First-principles data

compound & symmetry & method & result \\
\hline
V$_{3}$CN$_{2}$ & P$\bar{3}$m1 & PET-OMat-S (machine-learned potential) & unit-cell volume (Z = 1) 53.25 Å³ \\
HfNbONS2 & P21 & r2SCAN+rVV10 & unit cell volume (Z = 2) 176.4 Å³ \\
Y$_{8}$SiBi$_{3}$Te$_{4}$ & R$\bar{3}$m & r2SCAN+rVV10 & cell volume (hexagonal axes) 1412 Å³; number of formula units Z 3 \\
BiLi$_{12}$Sb$_{3}$ & Imm2 & SevenNet-l3i5 (machine-learned potential) & unit cell volume 649.3 Å³; number of atoms in the cell 32 \\
VSn$_{2}$TlCl$_{8}$ & P$\bar{1}$ & r2SCAN+U+rVV10 & volume of the conventional unit cell 320.5 Å³; number of atoms in the cell 12 \\
HfAuAl & F-43m & optB88-vdW & volume of the unit cell 246.4 Å³; number of atoms in the cell 12; volume per atom 20.54 Å³ \\
MoTiTe$_{4}$ & Pmn2$_{1}$ & rev-vdW-DF2 & cell volume V 306.0 Å³; number of atoms in the cell 12; volume per atom 25.50 Å³ \\
ordered Hf$_{0.25}$Zr$_{0.5}$Ti$_{0.25}$O$_{2}$ & Pmm2 & CHGNet 0.3.0 (machine-learned potential) & conventional cell volume 129.5 Å³; number of atoms in the cell 12 \\
Cr$_{3}$CsSe$_{4}$ & P6/mmm & r2SCAN & unit cell volume 242.2 Å³; number of formula units Z 1 \\
CaCdO2 & Fd-3m & HSE06 & unit-cell volume 853.8 Å³; number of formula units Z 16 \\
InCu$_{3}$Au & Imma & PBEsol & unit cell volume (20 atoms) 287.9 Å³ \\
CdZn$_{3}$Be$_{2}$S$_{4}$Te$_{2}$ & P1 & HSE06 & cell volume 256.4 Å³; number of formula units Z 1 \\
Zn$_{2}$YCeAs$_{2}$O$_{2}$ & P4mm & r2SCAN & unit cell volume (Z = 1) 142.6 Å³ \\
ScCuSe$_{2}$ & P3m1 & HSE06+D3 & unit-cell volume 80.60 Å³; number of formula units Z 1 \\
double perovskite strontium yttrium ruthenate & - & r2SCAN & conventional cell volume (Z = 2) 273.6 Å³ \\
TaGe$_{2}$ (tantalum digermanide) & I4/mmm & PBEsol & volume of the conventional unit cell (Z = 2) 95.23 Å³ \\
SnSi2 & Imma & PBEsol & unit cell volume 234.3 Å³; number of atoms in the cell 12 \\
hexagonal perovskite RbMgH3 & P63/mmc & r2SCAN+rVV10 & conventional cell volume (30 atoms) 421.8 Å³ \\
Lu2Zn2O5 & I41/a & r2SCAN & volume of the unit cell 925.9 Å³; number of atoms in the cell 72; volume per atom 12.86 Å³ \\
IrCo$_{5}$Ti$_{6}$ & Immm & PBEsol & unit cell volume (Z = 2) 314.7 Å³ \\
MgS & Cmcm & r2SCAN+rVV10 & cell volume V (8 atoms) 159.8 Å³ \\
Pb$_{5}$Sn$_{3}$O$_{8}$ & Cm & PBEsol & volume of the unit cell (Z = 2) 589.1 Å³ \\
perovskite TiLaNO$_{2}$ & Imma & CHGNet 0.3.0 (machine-learned potential) & cell volume V (20 atoms) 247.9 Å³ \\
SnAlNi & F$\bar{4}$3m & HSE06 & unit cell volume (12 atoms) 203.7 Å³ \\